With PET-MAD, harmonic, at constant volume, on a structure that the potential relaxed and DFT didn't, we obtain for Rh2RuTe6 (space group C2/m) a MLIP harmonic C_V(298 K) of 215.1 J/(mol K).
With PET-MAD, harmonic, at constant volume, on a structure that the potential relaxed and DFT didn't, we obtain for MgNi5As4 (space group P42mc, #105) a MLIP harmonic C_V(298 K) of 233 J/(mol K).
With a learned potential, harmonic, at constant volume, on a structure that the potential relaxed and DFT didn't, we obtain for NiAl8Ge (space group Pmmm, #47) a MLIP harmonic C_V(298 K) of 228 J/(mol K).
With a learned potential, harmonic, at constant volume, without any electrons' part, on a structure that the potential relaxed and DFT didn't, we obtain for La4Ni2ZrTiO12 (space group P21/m) a MLIP harmonic C_V(298 K) of 402 J/(mol K).
Calculations on Ba10(O2)(PO4)6 (space group P-3, #147) with a learned potential, harmonic, at constant volume, without any electrons' part, on a structure that the potential relaxed and DFT didn't yield a MLIP harmonic C_V(298 K) of 756 J/(mol K).
Calculations on Hf3SnO8 (space group C2/c) with a learned potential, harmonic, at constant volume, on a structure that the potential relaxed and DFT didn't yield a MLIP harmonic C_V(298 K) of 224 J/(mol K).
Calculations on LiMgBN2 (space group I-4m2, #119) with a learned potential, harmonic, at constant volume, without any electrons' part, on a structure that the potential relaxed and DFT didn't yield a MLIP harmonic C_V(298 K) of 80.0 J/(mol K).
With a learned potential, harmonic, at constant volume, without any electrons' part, on a structure that the potential relaxed and DFT didn't, we obtain for SrV4O9 (space group P4/n, #85) (element: Sr) a MLIP harmonic C_V(298 K) of 253 J/(mol K).